{"formula": "C4H6N4O", "sg": "P21/c", "xc": "r²SCAN+rVV10", "K_0 [GPa]": 21}
{"formula": "orthorhombic Mo2TcB2", "sg": "Cmmm, No. 65", "xc": "DFT-r2SCAN", "K_0 [GPa]": 321}